Simulation summary

| Compound | Space group | Case | Functional | Remark | Result |
|---|---|---|---|---|---|
| melt-quenched amorphous Hf₂₀.₅Y₁₀.₈Al₄.₇O₆₄.₁ | - | - | r2SCAN with HSE06's shift | a learned potential made the glass | theoretical E_Tauc 5.509 eV; index of refraction at 633 nm 2.008 |
| Ag₂HgGeSe₂S₂ | C2, no. 5 | - | r2SCAN+rVV10 | - | rate of change of the band gap with pressure 170 meV/GPa; theoretical ∂Eg/∂(ln V) -6.80 eV; theoretical hydrostatic deformation potential of the lowest direct gap (dE/d ln V) -6.80 eV; bulk modulus B 40.0 GPa |
| 4H-SiC | P63mc | at 600 K | r²SCAN | - | κL 140 W m-1 K-1; phonon thermal conductivity of the isotopically pure crystal 150 W m-1 K-1; lattice thermal conductivity at a crystallite size of 100 nm 63 W m-1 K-1; thermal diffusivity due to phonons 43 mm²/s; constant-volume heat capacity 3.33 MJ/(m³ K); heat-capacity-weighted relative anharmonic linewidth (% of phonon frequency) 0.36 |
| La₂CuAl₃ | P6₃/mmc, no. 194 | - | r²SCAN | - | C11 130 GPa; C12 37.2 GPa; C13 53.0 GPa; C33 104 GPa; C44 37.8 GPa |